Task: estimate the r²SCAN result for Ca2IrAu (P4/mmm).
Answer: interband contribution to ε2 at 3 eV 6.9 and interband contribution to ε2 at 5 eV 5.9

Task: estimate the r²SCAN result for HfGaAl (Imma).
Answer: interband contribution to ε2 at 0.5 eV 57, interband contribution to ε2 at 0.75 eV 44, interband contribution to ε2 at 1 eV 31, interband contribution to ε2 at 1.25 eV 29, interband contribution to ε2 at 1.5 eV 32 and interband contribution to ε2 at 2 eV 33

Q: What does r²SCAN give for Au6Zn (P4/mmm)?
A: The interband contribution to ε2 at 3 eV is 7.3 and the interband contribution to ε2 at 5 eV is 4.5.

Q: What does r²SCAN give for RhPd2Pt6 (C2/m)?
A: The interband contribution to ε2 at 3 eV is 9.3 and the interband contribution to ε2 at 5 eV is 4.7.

Q: What does r²SCAN give for Y2Ni2Au (Cmmm)?
A: The interband contribution to ε2 at 0.5 eV is 52, the interband contribution to ε2 at 0.75 eV is 32, the interband contribution to ε2 at 1 eV is 28, the interband contribution to ε2 at 1.25 eV is 23, the interband contribution to ε2 at 1.5 eV is 21 and the interband contribution to ε2 at 2 eV is 17.

Task: estimate the r²SCAN result for TiPd4Pt (C2/m).
Answer: interband contribution to ε2 at 0.5 eV 88, interband contribution to ε2 at 0.75 eV 72, interband contribution to ε2 at 1 eV 52, interband contribution to ε2 at 1.25 eV 41, interband contribution to ε2 at 1.5 eV 34 and interband contribution to ε2 at 2 eV 35

Task: estimate the r2SCAN+rVV10 result for AgGeTeS (Cm).
Answer: interband contribution to ε2 at 0.5 eV 1.8, interband contribution to ε2 at 0.75 eV 6.2, interband contribution to ε2 at 1 eV 8.8, interband contribution to ε2 at 1.25 eV 6.2, interband contribution to ε2 at 1.5 eV 4.2 and interband contribution to ε2 at 2 eV 3.5

Task: estimate the r²SCAN result for Pd3AuSn2 (P-3m1).
Answer: interband contribution to ε2 at 0.5 eV 46, interband contribution to ε2 at 0.75 eV 32, interband contribution to ε2 at 1 eV 32, interband contribution to ε2 at 1.25 eV 19, interband contribution to ε2 at 1.5 eV 16 and interband contribution to ε2 at 2 eV 11

Task: estimate the r²SCAN result for Ca3InSn2 (P4/mmm).
Answer: interband contribution to ε2 at 3 eV 9.1 and interband contribution to ε2 at 5 eV 5.1

Q: What does r²SCAN give for Sc2Ni3Rh (R-3m)?
A: The interband contribution to ε2 at 0.5 eV is 89, the interband contribution to ε2 at 0.75 eV is 62, the interband contribution to ε2 at 1 eV is 39, the interband contribution to ε2 at 1.25 eV is 34, the interband contribution to ε2 at 1.5 eV is 34 and the interband contribution to ε2 at 2 eV is 27.

Q: What does r²SCAN give for Cu6AlSi (Pmm2)?
A: The interband contribution to ε2 at 3 eV is 14 and the interband contribution to ε2 at 5 eV is 6.8.

Task: estimate the r²SCAN result for Mg2Pd6Te (P-62m).
Answer: interband contribution to ε2 at 0.5 eV 51, interband contribution to ε2 at 0.75 eV 42, interband contribution to ε2 at 1 eV 35, interband contribution to ε2 at 1.25 eV 48, interband contribution to ε2 at 1.5 eV 29 and interband contribution to ε2 at 2 eV 18

Task: estimate the r²SCAN result for Ag2Zn2Al3 (C2/m).
Answer: interband contribution to ε2 at 0.5 eV 97, interband contribution to ε2 at 0.75 eV 65, interband contribution to ε2 at 1 eV 62, interband contribution to ε2 at 1.25 eV 48, interband contribution to ε2 at 1.5 eV 43 and interband contribution to ε2 at 2 eV 34

Task: estimate the r²SCAN result for W3Mn (Pm-3n).
Answer: interband contribution to ε2 at 3 eV 22 and interband contribution to ε2 at 5 eV 14

Q: What does r²SCAN give for La2Ir3AgGa4 (P-4m2)?
A: The interband contribution to ε2 at 0.5 eV is 71, the interband contribution to ε2 at 0.75 eV is 48, the interband contribution to ε2 at 1 eV is 32, the interband contribution to ε2 at 1.25 eV is 26, the interband contribution to ε2 at 1.5 eV is 23 and the interband contribution to ε2 at 2 eV is 18.

Q: What does r²SCAN give for AgZn4Al (C2/c)?
A: The interband contribution to ε2 at 3 eV is 13 and the interband contribution to ε2 at 5 eV is 2.5.

Q: What does r²SCAN give for Ta5Ni4As4 (I4/m)?
A: The interband contribution to ε2 at 0.5 eV is 56, the interband contribution to ε2 at 0.75 eV is 48, the interband contribution to ε2 at 1 eV is 39, the interband contribution to ε2 at 1.25 eV is 33, the interband contribution to ε2 at 1.5 eV is 29 and the interband contribution to ε2 at 2 eV is 22.

Q: What does r²SCAN give for LaPd2PtSi (P4mm)?
A: The interband contribution to ε2 at 3 eV is 13 and the interband contribution to ε2 at 5 eV is 6.2.

Task: estimate the r²SCAN result for Sc3Hf4Zr (Pmm2).
Answer: interband contribution to ε2 at 3 eV 16 and interband contribution to ε2 at 5 eV 6.1

Task: estimate the r²SCAN result for LaPd2Zn4 (P42/mnm).
Answer: interband contribution to ε2 at 0.5 eV 65, interband contribution to ε2 at 0.75 eV 43, interband contribution to ε2 at 1 eV 35, interband contribution to ε2 at 1.25 eV 25, interband contribution to ε2 at 1.5 eV 20 and interband contribution to ε2 at 2 eV 19

Task: estimate the r²SCAN result for Ag5Se (Cmmm).
Answer: interband contribution to ε2 at 3 eV 9.9 and interband contribution to ε2 at 5 eV 5.1

Task: estimate the r²SCAN result for Nb2Rh5Pt5 (C2/m).
Answer: interband contribution to ε2 at 0.5 eV 132, interband contribution to ε2 at 0.75 eV 83, interband contribution to ε2 at 1 eV 66, interband contribution to ε2 at 1.25 eV 51, interband contribution to ε2 at 1.5 eV 47 and interband contribution to ε2 at 2 eV 41

Q: What does r²SCAN give for Mn2NiZn (P4mm)?
A: The interband contribution to ε2 at 0.5 eV is 22, the interband contribution to ε2 at 0.75 eV is 32, the interband contribution to ε2 at 1 eV is 21, the interband contribution to ε2 at 1.25 eV is 29, the interband contribution to ε2 at 1.5 eV is 23 and the interband contribution to ε2 at 2 eV is 22.

Q: What does r²SCAN give for Zr2Zn2C (R-3m)?
A: The interband contribution to ε2 at 3 eV is 15 and the interband contribution to ε2 at 5 eV is 6.6.